First-principles data

## Cu5S2Cl3 [C2], (011) surface
r²SCAN results
surface energy: 0.27 J/m²

## Ni2TiCa [No. 123]
GGA-PBEsol results
lowest optical phonon at the zone centre (negative if imaginary): 112.2 cm⁻¹
resistivity from phonons at 300 K (in the basal plane): 15.52 μΩ cm
resistivity from phonons at 300 K (along c): 33.44 μΩ cm
electron-phonon coupling constant λ: 0.279
electrons' mean free path at 300 K: 6.733 nm

## Ta2Co3Ni2 [C2/m]
r²SCAN results
volume: 12.5 Å³ per atom

## I4/mcm CoSn2(110) on Fm-3m Pd(100)
r2SCAN+rVV10 results
work of separation: 3.37 J/m²
shortest distance across: 2.60 Å
contact potential: -0.564 eV

## TaVO4 [Cmmm]
r2SCANh results
calculated least direct gap: 2.18 eV
density: 7.43 g/cm³
energy above competing phases: 39 meV/atom

## IrNiHf [No. 63]
r²SCAN results
field gradient's asymmetry (Hf): 0.86
field gradient Vzz (Ni): -1.32 ×10²¹ V/m²
field gradient's asymmetry (Ni): 0.81

## TaZr3N4 [No. 166]
r²SCAN results
mean Bader basin volume (Zr): 11.4 Å³
mean Bader basin volume (Ta): 11.3 Å³
mean Bader basin volume (N): 11.9 Å³

## In2Mg4Ac [No. 166]
r²SCAN results
field gradient Vzz (Ac): -2.33 ×10²¹ V/m²
field gradient's asymmetry (Ac): 0.00
field gradient Vzz (In): 3.53 ×10²¹ V/m²
field gradient's asymmetry (In): 0.00
quadrupole coupling size (In): 65.8 MHz
highest NQR line (In): 11.0 MHz